MoTe2 [P-6m2], holes; HSE06 with spin–orbit coupling; Seebeck coefficient S at T = 900 K and doping concentration 1e+18 cm⁻³ 602 μV K⁻¹; Seebeck coefficient S at T = 900 K and doping concentration 1e+19 cm⁻³ 508 μV K⁻¹; Seebeck coefficient S at T = 900 K and doping concentration 1e+20 cm⁻³ 316 μV K⁻¹; Seebeck coefficient S at T = 900 K and doping concentration 1e+21 cm⁻³ 149 μV K⁻¹
BaAg₂TiS₄ [I222, no. 23], electrons as charge carriers; r2SCAN with spin–orbit coupling (remark: The undoped crystal's own electrons and holes change the coefficient by 10 μV/K or more up to 10¹⁸ per cm³ at 600 K and up to 10¹⁹ at 900 K, and the second set's often at heavier doping and lower temperature too. Those values, of which some even have their sign reversed, hang on the gap, and on giving electrons and holes the same relaxation time. r2SCAN usually makes a gap too narrow. HSE06 gives these bands a gap of 1.25 eV); Seebeck coefficient S at T = 900 K and doping concentration 1e+18 cm⁻³ 203 μV K⁻¹; Seebeck coefficient S at T = 900 K and doping concentration 1e+19 cm⁻³ -258 μV K⁻¹; Seebeck coefficient S at T = 900 K and doping concentration 1e+20 cm⁻³ -320 μV K⁻¹; Seebeck coefficient S at T = 900 K and doping concentration 1e+21 cm⁻³ -154 μV K⁻¹
ZnAlAsSe [R3m, no. 160], p-type conduction; HSE06 with spin–orbit coupling; Seebeck coefficient S at T = 900 K and doping concentration 1e+18 cm⁻³ 652 μV K⁻¹; Seebeck coefficient S at T = 900 K and doping concentration 1e+19 cm⁻³ 455 μV K⁻¹; Seebeck coefficient S at T = 900 K and doping concentration 1e+20 cm⁻³ 269 μV K⁻¹; Seebeck coefficient S at T = 900 K and doping concentration 1e+21 cm⁻³ 124 μV K⁻¹
Nb₂Ru₃Si₂ [R3m, no. 160], electrons as charge carriers; HSE06 with spin–orbit coupling; Seebeck coefficient S at T = 900 K and doping concentration 1e+18 cm⁻³ -260 μV K⁻¹; Seebeck coefficient S at T = 900 K and doping concentration 1e+19 cm⁻³ -361 μV K⁻¹; Seebeck coefficient S at T = 900 K and doping concentration 1e+20 cm⁻³ -196 μV K⁻¹; Seebeck coefficient S at T = 900 K and doping concentration 1e+21 cm⁻³ -62 μV K⁻¹
Sr3Sn2O7 [Cmcm], electrons; HSE06 with spin–orbit coupling; Seebeck coefficient S at T = 900 K and doping concentration 1e+18 cm⁻³ -523 μV K⁻¹; Seebeck coefficient S at T = 900 K and doping concentration 1e+19 cm⁻³ -327 μV K⁻¹; Seebeck coefficient S at T = 900 K and doping concentration 1e+20 cm⁻³ -148 μV K⁻¹
scheelite-type silver pertechnetate, electrons as charge carriers; r2SCAN with spin–orbit coupling; Seebeck coefficient S at T = 900 K and doping concentration 1e+18 cm⁻³ -719 μV K⁻¹; Seebeck coefficient S at T = 900 K and doping concentration 1e+19 cm⁻³ -521 μV K⁻¹; Seebeck coefficient S at T = 900 K and doping concentration 1e+20 cm⁻³ -324 μV K⁻¹; Seebeck coefficient S at T = 900 K and doping concentration 1e+21 cm⁻³ -137 μV K⁻¹
CaRh₂O₄ [Fd3̄m, no. 227], p-type conduction; r2SCAN with spin–orbit coupling (remark: The undoped crystal's own electrons and holes change the coefficient by 10 μV/K or more up to 10¹⁸ per cm³ at 900 K, and the second set's often at heavier doping and lower temperature too. Those values hang on the gap, and on giving electrons and holes the same relaxation time. r2SCAN usually makes a gap too narrow. HSE06 gives these bands a gap of 3.12 eV); Seebeck coefficient S at T = 900 K and doping concentration 1e+18 cm⁻³ 806 μV K⁻¹; Seebeck coefficient S at T = 900 K and doping concentration 1e+19 cm⁻³ 641 μV K⁻¹; Seebeck coefficient S at T = 900 K and doping concentration 1e+20 cm⁻³ 443 μV K⁻¹; Seebeck coefficient S at T = 900 K and doping concentration 1e+21 cm⁻³ 246 μV K⁻¹
Mg₂AlSbO₆ [R3, no. 146], p-type conduction; r2SCAN with spin–orbit coupling; Seebeck coefficient S at T = 900 K and doping concentration 1e+18 cm⁻³ 888 μV K⁻¹; Seebeck coefficient S at T = 900 K and doping concentration 1e+19 cm⁻³ 690 μV K⁻¹; Seebeck coefficient S at T = 900 K and doping concentration 1e+20 cm⁻³ 491 μV K⁻¹; Seebeck coefficient S at T = 900 K and doping concentration 1e+21 cm⁻³ 295 μV K⁻¹
Na₂HPO₄·H₂O [P1̄, no. 2], electrons as charge carriers; r2SCAN with spin–orbit coupling; Seebeck coefficient S at T = 900 K and doping concentration 1e+18 cm⁻³ -548 μV K⁻¹; Seebeck coefficient S at T = 900 K and doping concentration 1e+19 cm⁻³ -352 μV K⁻¹; Seebeck coefficient S at T = 900 K and doping concentration 1e+20 cm⁻³ -167 μV K⁻¹
Rb₂O₂ (rubidium peroxide) [Immm, no. 71], electrons as charge carriers; r2SCAN with spin–orbit coupling; Seebeck coefficient S at T = 900 K and doping concentration 1e+18 cm⁻³ -650 μV K⁻¹; Seebeck coefficient S at T = 900 K and doping concentration 1e+19 cm⁻³ -452 μV K⁻¹; Seebeck coefficient S at T = 900 K and doping concentration 1e+20 cm⁻³ -258 μV K⁻¹; Seebeck coefficient S at T = 900 K and doping concentration 1e+21 cm⁻³ -90 μV K⁻¹
K3AuGe4 [Pmmn], electrons; HSE06 with spin–orbit coupling; Seebeck coefficient S at T = 900 K and doping concentration 1e+18 cm⁻³ -607 μV K⁻¹; Seebeck coefficient S at T = 900 K and doping concentration 1e+19 cm⁻³ -459 μV K⁻¹; Seebeck coefficient S at T = 900 K and doping concentration 1e+20 cm⁻³ -266 μV K⁻¹; Seebeck coefficient S at T = 900 K and doping concentration 1e+21 cm⁻³ -96 μV K⁻¹
BaNiN₃ [C2/m, no. 12], electrons as charge carriers; r2SCAN with spin–orbit coupling (remark: The undoped crystal's own electrons and holes change the coefficient by 10 μV/K or more up to 10¹⁹ per cm³ at 600 K and up to 10²⁰ at 900 K, and the second set's often at heavier doping and lower temperature too. Those values hang on the gap, and on giving electrons and holes the same relaxation time. r2SCAN usually makes a gap too narrow. HSE06 gives these bands a gap of 1.66 eV; The electrons are so heavy that they may hop rather than move in bands, which the calculation assumes); Seebeck coefficient S at T = 900 K and doping concentration 1e+18 cm⁻³ -59 μV K⁻¹; Seebeck coefficient S at T = 900 K and doping concentration 1e+19 cm⁻³ -84 μV K⁻¹; Seebeck coefficient S at T = 900 K and doping concentration 1e+20 cm⁻³ -242 μV K⁻¹; Seebeck coefficient S at T = 900 K and doping concentration 1e+21 cm⁻³ -177 μV K⁻¹
h-BN [P63/mmc], electrons; r2SCAN with spin–orbit coupling; Seebeck coefficient S at T = 900 K and doping concentration 1e+18 cm⁻³ -746 μV K⁻¹; Seebeck coefficient S at T = 900 K and doping concentration 1e+19 cm⁻³ -548 μV K⁻¹; Seebeck coefficient S at T = 900 K and doping concentration 1e+20 cm⁻³ -351 μV K⁻¹; Seebeck coefficient S at T = 900 K and doping concentration 1e+21 cm⁻³ -167 μV K⁻¹
BaSrLaBiO₆ [P1̄, no. 2], electrons as charge carriers; r2SCAN with spin–orbit coupling; Seebeck coefficient S at T = 900 K and doping concentration 1e+18 cm⁻³ -658 μV K⁻¹; Seebeck coefficient S at T = 900 K and doping concentration 1e+19 cm⁻³ -460 μV K⁻¹; Seebeck coefficient S at T = 900 K and doping concentration 1e+20 cm⁻³ -270 μV K⁻¹; Seebeck coefficient S at T = 900 K and doping concentration 1e+21 cm⁻³ -110 μV K⁻¹
Sr₃Hf₂TiO₉ [P3̄m1, no. 164], electrons as charge carriers; r2SCAN with spin–orbit coupling; Seebeck coefficient S at T = 900 K and doping concentration 1e+18 cm⁻³ -763 μV K⁻¹; Seebeck coefficient S at T = 900 K and doping concentration 1e+19 cm⁻³ -565 μV K⁻¹; Seebeck coefficient S at T = 900 K and doping concentration 1e+20 cm⁻³ -368 μV K⁻¹; Seebeck coefficient S at T = 900 K and doping concentration 1e+21 cm⁻³ -180 μV K⁻¹
Bi2Mo3O12 [P21/c], holes; HSE06 hybrid DFT; Seebeck coefficient S at T = 900 K and doping concentration 1e+18 cm⁻³ 728 μV K⁻¹; Seebeck coefficient S at T = 900 K and doping concentration 1e+19 cm⁻³ 529 μV K⁻¹; Seebeck coefficient S at T = 900 K and doping concentration 1e+20 cm⁻³ 332 μV K⁻¹; Seebeck coefficient S at T = 900 K and doping concentration 1e+21 cm⁻³ 140 μV K⁻¹